Calculated properties

[DFT-r2SCAN] hafnium palladium carbide Hf₄PdC₂ [Cmcm]: Hf 5d contribution to N(EF) in states per eV per Hf atom = 0.54, Pd 4d contribution to N(EF) in states per eV per Pd atom = 0.21, C 2p contribution to N(EF) in states per eV per C atom = 0.098
[DFT-r2SCAN] Ba-Rh-Sn compound BaRh₂Sn₂ [P2₁/c]: Ba 5d contribution to N(EF) in states per eV per Ba atom = 0.36, Rh 4d contribution to N(EF) in states per eV per Rh atom = 0.43, Sn 5s contribution to N(EF) in states per eV per Sn atom = 0.037, Sn 5p contribution to N(EF) in states per eV per Sn atom = 0.36
[DFT-r2SCAN] Ba-Sr-Al-Sn compound BaSr₄Al₅Sn [P-6m2]: Ba 5d contribution to N(EF) in states per eV per Ba atom = 0.25, Sr 4d contribution to N(EF) in states per eV per Sr atom = 0.34, Al 3p contribution to N(EF) in states per eV per Al atom = 0.35, Sn 5s contribution to N(EF) in states per eV per Sn atom = 0.008, Sn 5p contribution to N(EF) in states per eV per Sn atom = 0.38
[DFT-r2SCAN] Mn-Ni-Ga compound Mn₃Ni₉Ga₄ [P4/mmm]: Mn 3d contribution to N(EF) in states per eV per Mn atom = 0.20, Ni 3d contribution to N(EF) in states per eV per Ni atom = 0.40, Ga 4s contribution to N(EF) in states per eV per Ga atom = 0.043, Ga 4p contribution to N(EF) in states per eV per Ga atom = 0.25
[DFT-r2SCAN] La3TaPd12 [P4/mmm]: La 5d contribution to N(EF) in states per eV per La atom = 0.17, La 4f contribution to N(EF) in states per eV per La atom = 0.021, Ta 5d contribution to N(EF) in states per eV per Ta atom = 0.44, Pd 4d contribution to N(EF) in states per eV per Pd atom = 0.035
[DFT-r2SCAN] ordered In₀.₈₇₅Ga₀.₁₂₅ [Fm-3m]: In 5s contribution to N(EF) in states per eV per In atom = 0.15, In 5p contribution to N(EF) in states per eV per In atom = 0.31, Ga 4s contribution to N(EF) in states per eV per Ga atom = 0.13, Ga 4p contribution to N(EF) in states per eV per Ga atom = 0.42
[DFT-r2SCAN] AuCr4S8 [F-43m]: Au 5d contribution to N(EF) in states per eV per Au atom = 0.56, Cr 3d contribution to N(EF) in states per eV per Cr atom = 0.44, S 3p contribution to N(EF) in states per eV per S atom = 0.40
[r²SCAN+U+rVV10] copper iridium chloride Cu₅IrCl₁₂ [C2/m]: Cu 3d contribution to N(EF) in states per eV per Cu atom = 0.57, Ir 5d contribution to N(EF) in states per eV per Ir atom = 0.23, Cl 3p contribution to N(EF) in states per eV per Cl atom = 0.15
[DFT-r2SCAN] scandium magnesium rhodium boride Sc₂MgRh₅B₂ [P4/mbm]: Sc 3d contribution to N(EF) in states per eV per Sc atom = 0.48, Rh 4d contribution to N(EF) in states per eV per Rh atom = 0.35, B 2p contribution to N(EF) in states per eV per B atom = 0.21
[DFT-r2SCAN] magnesium iron ruthenium arsenide Mg₂FeRuAs₂ [C2/m]: Fe 3d contribution to N(EF) in states per eV per Fe atom = 0.74, Ru 4d contribution to N(EF) in states per eV per Ru atom = 0.98, As 4s contribution to N(EF) in states per eV per As atom = 0.031, As 4p contribution to N(EF) in states per eV per As atom = 0.27
[DFT-r2SCAN] Pt5B [P21/c]: Pt 5d contribution to N(EF) in states per eV per Pt atom = 0.76, B 2p contribution to N(EF) in states per eV per B atom = 0.088
[r²SCAN+rVV10] La3BiAs [Pnma]: La 5d contribution to N(EF) in states per eV per La atom = 0.68, La 4f contribution to N(EF) in states per eV per La atom = 0.069, Bi 6s contribution to N(EF) in states per eV per Bi atom = 0.005, Bi 6p contribution to N(EF) in states per eV per Bi atom = 0.056, As 4s contribution to N(EF) in states per eV per As atom = 0.009, As 4p contribution to N(EF) in states per eV per As atom = 0.059
[DFT-r2SCAN] hafnium nitride Hf₃N [R-3c]: Hf 5d contribution to N(EF) in states per eV per Hf atom = 0.75, N 2p contribution to N(EF) in states per eV per N atom = 0.13
[DFT-r2SCAN] Mn-Ni-Zn compound Mn₂Ni₉Zn [P4/mmm]: Mn 3d contribution to N(EF) in states per eV per Mn atom = 0.25, Ni 3d contribution to N(EF) in states per eV per Ni atom = 0.53, Zn 3d contribution to N(EF) in states per eV per Zn atom = 0.020
[DFT-r2SCAN] copper silicide Cu₅Si [Amm2]: Cu 3d contribution to N(EF) in states per eV per Cu atom = 0.086, Si 3p contribution to N(EF) in states per eV per Si atom = 0.29
[DFT-r2SCAN] nickel platinum arsenide Ni₅Pt₆As [Immm]: Ni 3d contribution to N(EF) in states per eV per Ni atom = 1.25, Pt 5d contribution to N(EF) in states per eV per Pt atom = 0.50, As 4s contribution to N(EF) in states per eV per As atom = 0.061, As 4p contribution to N(EF) in states per eV per As atom = 0.22